Calculated properties

TiCu3Zn in Cmcm was studied in r²SCAN, where its computed Eg equals 0.00 eV.

Within r²SCAN, Cs2PaTe3O12 in R-3m is found to have a perceptual lightness L* of 38, a CIELAB a* of 0.00, a CIELAB yellow-blue coordinate b* of -9 and a CIELAB chroma C* of 9.

Within r²SCAN with spin–orbit coupling, sodium hexafluorobismuthate in R-3 is found to have a SOC-corrected r2SCAN band gap of 3.94 eV.

TlOsH2Br8 in C2/m was studied in r²SCAN+rVV10 shifted to the HSE06 gap, where its static refractive index n(0) equals 2.57, its ε_inf equals 6.61, its refractive index at 589 nm equals 1.83, its optical birefringence (λ → ∞) equals 0.531, its double refraction for 589 nm light equals 0.930 and its photon energy at which the direct absorption coefficient reaches 1 μm⁻¹ equals 1.31 eV.

C16H13N3O6S in P-1 was studied in r²SCAN+rVV10, where its NN H–N separation equals 1.03 Å, its NN C–H separation equals 1.08 Å, its NN C–O separation equals 1.21 Å, its NN O–N separation equals 1.23 Å, its C–C nearest-neighbor distance equals 1.38 Å and its NN C–N separation equals 1.39 Å.

Ti3VO8 in Immm (+0.75% equibiaxial strain in (100)) was studied in PBEsol, where its atomic volume equals 10.3 Å³ per atom.

Within r²SCAN+rVV10 shifted to the HSE06 gap, RbLi2TeCl in I4mm is found to have a static refractive index n(0) of 1.90, an ε_inf of 3.62, a refractive index at 589 nm of 1.97, an optical birefringence (λ → ∞) of 0.011, a double refraction for 589 nm light of 0.019 and an Abbe number (νd) of 17.

Within r²SCAN, ferroelectric rubidium dihydrogen phosphate is found to have a computed Eg of 6.03 eV.

Within HSE06, the Re_W defect in tungstenite (tungsten disulfide) in P6_3/mmc (remark: the donor level of Re_W is probably too deep) is found to have a net spin magnetic moment ms at defect charge +1 of 0 μ_B, a net spin magnetic moment ms at defect charge 0 of 1 μ_B and a net spin magnetic moment ms at defect charge -1 of 0 μ_B.

BaLaGa3O7 in Cmm2 was studied in r²SCAN, where its phonon free energy at 50 K equals 61 meV/atom, its phonon free energy at 100 K equals 59 meV/atom, its phonon free energy at 200 K equals 47 meV/atom, its phonon free energy at 298 K equals 27 meV/atom, its phonon free energy at 600 K equals -70 meV/atom and its phonon free energy at 1000 K equals -256 meV/atom.

Within r²SCAN, Y2Ga3 in I4/mmm is found to have an incompressibility of 69 GPa.

BiMgPtO6 in P42nm was studied in r²SCAN, where its volume scaling exponent of the magnetic moment equals 0.47 and its bulk modulus under hydrostatic loading equals 166 GPa.

Within r²SCAN, Ta6WRh in I4/mmm (remark: metallic, and in good metals electrons carry most of the heat) is found to have a K/G of 2.39, a speed of longitudinal sound waves of 4.64 km s⁻¹, a transverse elastic wave velocity vt of 2.40 km s⁻¹, an average sound velocity of 2.69 km s⁻¹, a ΘD of 311 K and a κL,min of 0.79 W m-1 K-1.

Within r²SCAN+rVV10, Cs4RbBr5 in Immm is found to have an effective mass of electrons along the crystallographic a axis of 0.38 m_e, an electron m* (∥ b) of 0.39 m_e and a me* along c of 0.39 m_e.

Within r²SCAN with HSE06 band edges, the v_Cd defect in K3Cd2SbO6 in C2/m is found to have a trap level Et − Ev (−1/−2) of 1.52 eV and a trap depth Ec − Et (−1/−2) of 1.81 eV.

Ba3Ag4Au2 in C2/m was studied in r²SCAN, where its Ag–Ag nearest-neighbor distance equals 2.77 Å, its NN Ag–Au separation equals 2.80 Å and its NN Ba–Au separation equals 3.51 Å.